DFT results

At the r²SCAN+rVV10 level, TlCuSe4 in P2_1/c, monoclinic shows a unit-cell volume of 592.8 Å³ and a number of formula units Z of 4.
According to HSE06, HgHf2Ti in P4/mmm has a unit-cell volume of 81.96 Å³ and a number of atoms in the cell of 4.